Calculated properties

## Ba2Sb2Zn in Ibam, orthorhombic, temperature: 300, doping: 20
a constant relaxation time in r2SCAN with spin-orbit coupling results
Seebeck coefficient with 10²⁰ electrons per cm³ at 300 K from the bands alone: -154 μV/K
Seebeck coefficient with 10²⁰ holes per cm³ at 300 K from the bands alone: 110 μV/K